{"formula": "C30H22N2", "sg": "P-1", "xc": "r2SCAN+rVV10 shifted to the HSE06 gap", "calculated absorption onset energy minus bandgap [eV]": 0.06, "direct-transition absorption onset at α = 10 × 10⁴ cm⁻¹ [eV]": 2.90, "direct-transition absorption coefficient α(589 nm) [per μm]": 0.00, "maximum theoretical PV efficiency for a 0.5-micrometer-thick absorber (direct absorption only) [%]": 5.7}
{"formula": "Ba4Ir3TaO12", "sg": "R-3m", "xc": "r2SCAN shifted to the HSE06 gap", "calculated absorption onset energy minus bandgap [eV]": 0.42, "direct-transition absorption onset at α = 10 × 10⁴ cm⁻¹ [eV]": 2.01, "maximum theoretical PV efficiency for a 0.5-micrometer-thick absorber (direct absorption only) [%]": 19.4}
{"formula": "LiLa2RuO6", "sg": "P21/c", "xc": "r2SCAN shifted to the HSE06 gap", "calculated absorption onset energy minus bandgap [eV]": 0.27, "direct-transition absorption onset at α = 10 × 10⁴ cm⁻¹ [eV]": 2.96, "direct-transition absorption coefficient α(589 nm) [per μm]": 0.00, "maximum theoretical PV efficiency for a 0.5-micrometer-thick absorber (direct absorption only) [%]": 6.8}
{"formula": "NaLi2Np3Se6", "sg": "C2/m", "xc": "r2SCAN shifted to the HSE06 gap", "calculated absorption onset energy minus bandgap [eV]": 0.16, "direct-transition absorption onset at α = 10 × 10⁴ cm⁻¹ [eV]": 2.14, "direct-transition absorption coefficient α(589 nm) [per μm]": 8.7, "maximum theoretical PV efficiency for a 0.5-micrometer-thick absorber (direct absorption only) [%]": 27.4}
{"formula": "MnH2Cl6", "sg": "C2/c", "xc": "r2SCAN+U+rVV10 shifted to the HSE06 gap", "calculated absorption onset energy minus bandgap [eV]": 0.22, "direct-transition absorption onset at α = 10 × 10⁴ cm⁻¹ [eV]": 2.46, "direct-transition absorption coefficient α(589 nm) [per μm]": 2.7, "maximum theoretical PV efficiency for a 0.5-micrometer-thick absorber (direct absorption only) [%]": 20.6}
{"formula": "IrTe2Br", "sg": "R3m", "xc": "r2SCAN shifted to the HSE06 gap + SOC", "calculated absorption onset energy minus bandgap [eV]": 1.03, "direct-transition absorption onset at α = 10 × 10⁴ cm⁻¹ [eV]": 1.73, "direct-transition absorption coefficient α(589 nm) [per μm]": 26, "maximum theoretical PV efficiency for a 0.5-micrometer-thick absorber (direct absorption only) [%]": 6.1}
{"formula": "Cu3TaTe2S2", "sg": "Cmm2", "xc": "r2SCAN shifted to the HSE06 gap", "calculated absorption onset energy minus bandgap [eV]": 0.67, "direct-transition absorption onset at α = 10 × 10⁴ cm⁻¹ [eV]": 2.85, "direct-transition absorption coefficient α(589 nm) [per μm]": 0.00, "maximum theoretical PV efficiency for a 0.5-micrometer-thick absorber (direct absorption only) [%]": 7.8}
{"formula": "ZrSe2Br2", "sg": "P-1", "xc": "r2SCAN+rVV10 shifted to the HSE06 gap", "calculated absorption onset energy minus bandgap [eV]": 0.09, "direct-transition absorption onset at α = 10 × 10⁴ cm⁻¹ [eV]": 3.42, "direct-transition absorption coefficient α(589 nm) [per μm]": 0.74, "maximum theoretical PV efficiency for a 0.5-micrometer-thick absorber (direct absorption only) [%]": 18.4}
{"formula": "AlTi2VO6", "sg": "P1", "xc": "r2SCAN+U shifted to the HSE06 gap", "calculated absorption onset energy minus bandgap [eV]": 0.06, "direct-transition absorption onset at α = 10 × 10⁴ cm⁻¹ [eV]": 1.81, "direct-transition absorption coefficient α(589 nm) [per μm]": 16, "maximum theoretical PV efficiency for a 0.5-micrometer-thick absorber (direct absorption only) [%]": 28.3}
{"formula": "TlCuO", "sg": "I-4m2", "xc": "r2SCAN shifted to the HSE06 gap", "calculated absorption onset energy minus bandgap [eV]": 0.38, "direct-transition absorption onset at α = 10 × 10⁴ cm⁻¹ [eV]": 2.24, "direct-transition absorption coefficient α(589 nm) [per μm]": 5.9, "maximum theoretical PV efficiency for a 0.5-micrometer-thick absorber (direct absorption only) [%]": 20.6}
{"formula": "AuInZrTe3", "sg": "P21/m", "xc": "r2SCAN shifted to the HSE06 gap + SOC", "calculated absorption onset energy minus bandgap [eV]": 0.16, "direct-transition absorption onset at α = 10 × 10⁴ cm⁻¹ [eV]": 1.27, "direct-transition absorption coefficient α(589 nm) [per μm]": 38, "maximum theoretical PV efficiency for a 0.5-micrometer-thick absorber (direct absorption only) [%]": 2.2}
{"formula": "CuIn4AlSe8", "sg": "P-42m", "xc": "r2SCAN+rVV10 shifted to the HSE06 gap", "calculated absorption onset energy minus bandgap [eV]": 0.04, "direct-transition absorption onset at α = 10 × 10⁴ cm⁻¹ [eV]": 2.55, "direct-transition absorption coefficient α(589 nm) [per μm]": 5.4, "maximum theoretical PV efficiency for a 0.5-micrometer-thick absorber (direct absorption only) [%]": 31.1}
{"formula": "Na2NpSe3", "sg": "C2/m", "xc": "r2SCAN+rVV10 shifted to the HSE06 gap", "calculated absorption onset energy minus bandgap [eV]": 0.11, "direct-transition absorption onset at α = 10 × 10⁴ cm⁻¹ [eV]": 2.88, "direct-transition absorption coefficient α(589 nm) [per μm]": 0.00, "maximum theoretical PV efficiency for a 0.5-micrometer-thick absorber (direct absorption only) [%]": 15.0}
{"formula": "AuScO3", "sg": "Cmmm", "xc": "r2SCAN shifted to the HSE06 gap", "calculated absorption onset energy minus bandgap [eV]": 0.24, "direct-transition absorption onset at α = 10 × 10⁴ cm⁻¹ [eV]": 2.51, "direct-transition absorption coefficient α(589 nm) [per μm]": 0.00, "maximum theoretical PV efficiency for a 0.5-micrometer-thick absorber (direct absorption only) [%]": 12.0}
{"formula": "NaNb10O18", "sg": "P21/c", "xc": "r2SCAN shifted to the HSE06 gap", "calculated absorption onset energy minus bandgap [eV]": 0.26, "direct-transition absorption onset at α = 10 × 10⁴ cm⁻¹ [eV]": 1.60, "direct-transition absorption coefficient α(589 nm) [per μm]": 37, "maximum theoretical PV efficiency for a 0.5-micrometer-thick absorber (direct absorption only) [%]": 24.4}
{"formula": "K4CuAgSb2", "sg": "C2/m", "xc": "r2SCAN+rVV10 shifted to the HSE06 gap", "calculated absorption onset energy minus bandgap [eV]": 0.48, "direct-transition absorption onset at α = 10 × 10⁴ cm⁻¹ [eV]": 2.41, "direct-transition absorption coefficient α(589 nm) [per μm]": 0.45, "maximum theoretical PV efficiency for a 0.5-micrometer-thick absorber (direct absorption only) [%]": 15.2}
{"formula": "Fr2YbCl4", "sg": "I4/mmm", "xc": "r2SCAN+rVV10 shifted to the HSE06 gap", "calculated absorption onset energy minus bandgap [eV]": 0.87, "direct-transition absorption onset at α = 10 × 10⁴ cm⁻¹ [eV]": 4.05, "direct-transition absorption coefficient α(589 nm) [per μm]": 0.00, "maximum theoretical PV efficiency for a 0.5-micrometer-thick absorber (direct absorption only) [%]": 5.5}
{"formula": "C20H24N2O6", "sg": "P-1", "xc": "r2SCAN+rVV10 shifted to the HSE06 gap", "calculated absorption onset energy minus bandgap [eV]": 0.08, "direct-transition absorption onset at α = 10 × 10⁴ cm⁻¹ [eV]": 2.95, "direct-transition absorption coefficient α(589 nm) [per μm]": 0.00, "maximum theoretical PV efficiency for a 0.5-micrometer-thick absorber (direct absorption only) [%]": 4.7}
{"formula": "Cs2Cu2GeBr6", "sg": "C2/m", "xc": "r2SCAN+rVV10 shifted to the HSE06 gap", "calculated absorption onset energy minus bandgap [eV]": 0.28, "direct-transition absorption onset at α = 10 × 10⁴ cm⁻¹ [eV]": 2.74, "direct-transition absorption coefficient α(589 nm) [per μm]": 0.00, "maximum theoretical PV efficiency for a 0.5-micrometer-thick absorber (direct absorption only) [%]": 13.6}
{"formula": "Tl2YUSe4", "sg": "P2/m", "xc": "r2SCAN+rVV10 shifted to the HSE06 gap", "calculated absorption onset energy minus bandgap [eV]": 0.01, "direct-transition absorption onset at α = 10 × 10⁴ cm⁻¹ [eV]": 1.26, "direct-transition absorption coefficient α(589 nm) [per μm]": 9.6, "maximum theoretical PV efficiency for a 0.5-micrometer-thick absorber (direct absorption only) [%]": 31.2}
{"formula": "YAcPuO6", "sg": "P-31c", "xc": "r2SCAN shifted to the HSE06 gap", "calculated absorption onset energy minus bandgap [eV]": 0.10, "direct-transition absorption onset at α = 10 × 10⁴ cm⁻¹ [eV]": 4.23, "direct-transition absorption coefficient α(589 nm) [per μm]": 0.00, "maximum theoretical PV efficiency for a 0.5-micrometer-thick absorber (direct absorption only) [%]": 5.1}
{"formula": "ordered Sn0.5Ge0.5I2", "sg": "P2/m", "xc": "r2SCAN+rVV10 shifted to the HSE06 gap", "calculated absorption onset energy minus bandgap [eV]": 0.29, "direct-transition absorption onset at α = 10 × 10⁴ cm⁻¹ [eV]": 2.98, "direct-transition absorption coefficient α(589 nm) [per μm]": 0.00, "maximum theoretical PV efficiency for a 0.5-micrometer-thick absorber (direct absorption only) [%]": 10.1}
{"formula": "Ba2MgAs2", "sg": "Ibam", "xc": "r2SCAN+rVV10 shifted to the HSE06 gap", "calculated absorption onset energy minus bandgap [eV]": 0.07, "direct-transition absorption onset at α = 10 × 10⁴ cm⁻¹ [eV]": 2.31, "direct-transition absorption coefficient α(589 nm) [per μm]": 5.8, "maximum theoretical PV efficiency for a 0.5-micrometer-thick absorber (direct absorption only) [%]": 29.4}
{"formula": "GdBiO4", "sg": "P21/c", "xc": "r2SCAN shifted to the HSE06 gap", "calculated absorption onset energy minus bandgap [eV]": 0.19, "direct-transition absorption onset at α = 10 × 10⁴ cm⁻¹ [eV]": 2.91, "direct-transition absorption coefficient α(589 nm) [per μm]": 0.00, "maximum theoretical PV efficiency for a 0.5-micrometer-thick absorber (direct absorption only) [%]": 14.1}